| Formula | Space group | Case | Method | Remark | Result | experiment |
|---|---|---|---|---|---|---|
| Na3Np2PuSe6 | C2/m | - | r2SCAN+rVV10 | - | E above hull 0.0 meV/atom; cohesive energy 4.51 eV per atom; density 6.59 g/cm3; formation enthalpy with spin-orbit coupling -1.711 eV per atom | - |
| tetragonal magnesium beryllium zinc telluride Mg2BeZn2Te5 | I-4m2, tetragonal | uniaxial [110] strain of -2.4% | PBEsol | - | volume per atom 28.5 Å³ per atom | - |
| I-42d CuAlS2(110)/Cc Cu2SiSe3(010) interface | - | - | r2SCAN+rVV10 with HSE06 band edges | - | valence-band edge of CuAlS2 above that of Cu2SiSe3 -1.15 eV; conduction-band edge of CuAlS2 above that of Cu2SiSe3 0.572 eV | - |
| monoclinic La4Bi2SbP | P2/m, monoclinic | - | r2SCAN+rVV10 | - | phosphorus 3p density of states at the Fermi energy per eV per phosphorus atom 0.042 | - |
| monoclinic Rh2Co intermetallic | C2/m, monoclinic | uniaxial [010] strain of +0.75% | MACE-MPA-0 (machine-learned potential) | - | strain energy per atom 0.805 meV/atom; axial stress under uniaxial loading (tensile positive) 2.564 GPa | - |
| Cs3SrMg2H9 | P-3m1 | - | r2SCAN | - | E above hull 47 meV/atom; cohesive energy 2.24 eV per atom; density 3.50 g/cm3 | - |
| rhombohedral scandium indium oxide ScInO3 | R-3, rhombohedral | V(O) | HSE06 | further charges may be stable | ε(+2/+1) − Ev 2.84 eV; Ec − ε(+2/+1) 2.04 eV; ε(+1/0) − Ev 2.87 eV; Ec − ε(+1/0) 2.01 eV | - |
| MgZn2WN4 | I-42m | electrons | HSE06 + spin-orbit coupling | - | (S²σ/τ)_max at room temperature 5.1 ×10¹⁰ W/(m K² s); (S²σ/τ)_max at T = 600 K 18 ×10¹⁰ W/(m K² s); (S²σ/τ)_max at T = 900 K 34 ×10¹⁰ W/(m K² s) | - |
| TiSnPt2Se8 | Cm | sheet, 2 layers | r2SCAN+D3(BJ) | - | cleavage energy Ecl 0.36 J m-2 | - |
| triclinic C13H11Br2NO | P-1, triclinic | - | r2SCAN+rVV10 shifted to the HSE06 gap | - | refractive index at 589 nm for light polarized at 10° to a 1.65; n(589 nm) at 26° from the b axis 2.11; refractive index at 589 nm for light polarized nearly perpendicular to the ab plane 2.63 | - |
| LaCu0.5Rh1.5Si2 | I4/mmm, tetragonal | chemically disordered alloy | r2SCAN | - | formation energy -0.97 eV per atom | - |
| (001) monoclinic HfGe2F8 surface | C2/m, monoclinic | top layer Ge, then F | r2SCAN+rVV10 | - | surface energy γ 0.12 J m-2 | - |
| La6AuTe2 | P-62m | - | r2SCAN+rVV10 | - | net magnetization 0.18 μB/atom | - |
| tiemannite (HgSe) | - | - | r2SCANh | - | TO(Γ) frequency 117 cm⁻¹ | zone-centre TO phonon 121 cm⁻¹ (cubic) |
| ZrCuAg | P-6m2 | - | r2SCAN | - | interband ε2 at 3 eV 10; interband ε2 at 5 eV 5.5 | - |
| tetragonal BaHI | P4/nmm, tetragonal | hole transport | HSE06 + spin-orbit coupling | - | (S²σ/τ)_max at room temperature 5.6 ×10¹⁰ W/(m K² s); (S²σ/τ)_max at T = 600 K 16 ×10¹⁰ W/(m K² s); (S²σ/τ)_max at T = 900 K 27 ×10¹⁰ W/(m K² s) | - |
| hexagonal manganese rhodium arsenide MnRhAs | P-62m, hexagonal | - | r2SCAN | - | average imaginary part of the interband relative permittivity (800–2500 nm) 34 | - |
| triclinic C9H7BN10 | P-1, triclinic | - | r2SCAN+rVV10 | - | hole eff. mass (13° from [1−10]) 9.9 mₑ; hole eff. mass (9° from [110]) 14 mₑ; hole effective mass at 13 degrees from the direction perpendicular to the ab plane 27 mₑ | - |
| orthorhombic sodium molybdenum oxide Na2Mo2O7 | Cmce, orthorhombic | - | r2SCAN | - | elastic stiffness constant C11 170 GPa; elastic stiffness constant C12 37.4 GPa; elastic stiffness constant C13 28.0 GPa; elastic stiffness constant C22 76.5 GPa; elastic stiffness constant C23 24.1 GPa; elastic stiffness constant C33 68.4 GPa | - |
| tetragonal zirconium vanadium ruthenium boride ZrV2Ru5B2 | P4/mbm, tetragonal | - | r2SCAN | - | zirconium electric field gradient (Vzz) 1.14 ×10²¹ V/m²; EFG asymmetry parameter η at the Zr site 0.15; modulus of the zirconium nuclear quadrupole coupling e²Qq/h 4.85 MHz; maximum zirconium nuclear quadrupole resonance (NQR) frequency 1.45 MHz; vanadium electric field gradient (Vzz) -1.33 ×10²¹ V/m²; EFG asymmetry parameter η at the V site 0.91 | - |
| monoclinic Ag2CdSnSe3S | Pc, monoclinic | - | r2SCAN+rVV10 | - | density 5.57 g/cm3; energy relative to competing phases 8 meV/atom; cohesive energy 3.19 eV per atom | - |
| Rh2TiSn | I4/mmm | - | r2SCAN | - | bulk modulus B0 203 GPa | - |
| monoclinic indium gallium aluminum oxide InGaAl3O8 | Cm, monoclinic | - | r2SCAN | - | lattice parameter along the a axis 10.31 Å; b-axis length 5.758 Å; unit cell dimension c 4.931 Å; density 4.872 g/cm3; mean NN distance 1.882 Å; cell angle beta (conventional cell) 113.6 deg | - |
| Na2Ba2BiSb | P-6m2 | - | r2SCAN+rVV10 | - | theoretical SOC-corrected minimum direct gap 0.59 eV | - |